compound; symmetry; functional; remark; result
Pr2Cu2O5 (praseodymium copper oxide); Pbam; r²SCAN; -; "phonon free energy F_ph(50 K) 53 meV atom⁻¹; phonon free energy F_ph(100 K) 51 meV atom⁻¹; phonon free energy F_ph(200 K) 40 meV atom⁻¹; phonon free energy F_ph(298 K) 19 meV atom⁻¹; phonon free energy F_ph(600 K) -81 meV atom⁻¹; phonon free energy F_ph(1000 K) -272 meV atom⁻¹"
ScFe10Si2; Immm; r²SCAN; metallic, and in good metals electrons carry most of the heat; "B/G 1.71; compressional wave velocity 6.26 km/s; transverse elastic wave velocity v_t 3.59 km/s; average elastic wave velocity v_m 3.99 km/s; T_Debye 512 K; minimum phonon thermal conductivity 1.4 W/(m·K)"
PtZn2Ge (platinum zinc germanide); P63/mmc; PBEsol; -; ΔE_f -0.27 eV/atom
C18H7F5; C2/c; r²SCAN+rVV10; -; "effective electron mass at 4° to the a direction 5.9 m_0; electron effective mass at 4° from the normal to the ab plane 16 m_0"